Calculated properties

tetragonal Cu4 Sn4 Ti3 (space group I-42m) | r2SCAN, harmonic | ω_upper/ω_lower of the lowest phonon gap (r2SCAN, 1 if none): 1.14 | zero-point energy (ZPE) calculated with r2SCAN: 32.3 meV atom⁻¹ | vibrational entropy S_vib at 298 K (r2SCAN): 355 J/(mol K)
orthorhombic Hf3 N4 Y1 (space group Cmmm) | r2SCAN, harmonic | ω_upper/ω_lower of the lowest phonon gap (r2SCAN, 1 if none): 1.56 | zero-point energy (ZPE) calculated with r2SCAN: 58.9 meV atom⁻¹ | vibrational entropy S_vib at 298 K (r2SCAN): 175.2 J/(mol K)
tetragonal Ag2 Ge1 Mg1 S4 (space group I-42m) | r2SCAN, harmonic | ω_upper/ω_lower of the lowest phonon gap (r2SCAN, 1 if none): 1.09 | zero-point energy (ZPE) calculated with r2SCAN: 36.8 meV atom⁻¹ | vibrational entropy S_vib at 298 K (r2SCAN): 272.8 J/(mol K)
cubic Be3 Fe1 (space group Pm-3m) | r2SCAN, harmonic | ω_upper/ω_lower of the lowest phonon gap (r2SCAN, 1 if none): 1.39 | zero-point energy (ZPE) calculated with r2SCAN: 81.8 meV atom⁻¹ | vibrational entropy S_vib at 298 K (r2SCAN): 50.0 J/(mol K)
cubic Bi1 Ga26 N27 (space group Fm-3m) | r2SCAN, harmonic | ω_upper/ω_lower of the lowest phonon gap (r2SCAN, 1 if none): 1.04 | zero-point energy (ZPE) calculated with r2SCAN: 59.5 meV atom⁻¹ | vibrational entropy S_vib at 298 K (r2SCAN): 1118 J/(mol K)
YTiNbMo2O12 (space group Cm) | r2SCAN+rVV10, harmonic | ω_upper/ω_lower of the lowest phonon gap (r2SCAN, 1 if none): 1.07 | zero-point energy (ZPE) calculated with r2SCAN: 73.1 meV atom⁻¹ | vibrational entropy S_vib at 298 K (r2SCAN): 326 J/(mol K)
Li5Sr2Mg2O2F9 (space group P4mm) | r2SCAN, harmonic | ω_upper/ω_lower of the lowest phonon gap (r2SCAN, 1 if none): 1 | zero-point energy (ZPE) calculated with r2SCAN: 56.9 meV atom⁻¹ | vibrational entropy S_vib at 298 K (r2SCAN): 404 J/(mol K) | volumetric heat capacity at 298 K in the harmonic approximation (r2SCAN): 3.15 MJ/(m³·K)
orthorhombic Si1 Te2 Y3 (space group Immm) | r2SCAN+rVV10, harmonic | ω_upper/ω_lower of the lowest phonon gap (r2SCAN, 1 if none): 1.17 | zero-point energy (ZPE) calculated with r2SCAN: 27.5 meV atom⁻¹ | vibrational entropy S_vib at 298 K (r2SCAN): 220.2 J/(mol K)